Computed values

* rhombohedral Y8AuSb3Te4 (R-3m): r2SCAN+rVV10 m(Au) 0.05 μB
* hexagonal TiAg3 (P63/mmc), +2% biaxial strain in the (0001) plane, other dimensions held: optB88-vdW D(E) averaged from about 0.2 eV below to about 0.2 eV above EF 1.024 states/eV per atom, spin polarization ratio near the Fermi energy 27.99 %, largest local spin magnetic moment μ_spin 0.837 μB